Calculated properties

## BaLaO [P4/nmm]
r2SCAN+rVV10 results
surface energy of the lowest termination of the easiest face: 0.39 J/m²
work function of the lowest termination of the easiest face: 2.91 eV

## Y3InO [No. 221]
TPSS results
calculated band gap: 0.00 eV

## rock-salt HfN
LAK results
lattice constant a: 4.558 Å
experiment: a = 4.525 Å (rock-salt)

## Cd3Zn3S2Se4 [No. 156]
Stillinger-Weber (force field) results
elastic constant C44: 28.97 GPa
Poisson's ratio (Hill average): 0.279
longitudinal speed of sound in a polycrystal: 4.554 km/s
transverse speed of sound in a polycrystal: 2.522 km/s
elastic Debye temperature: 289.4 K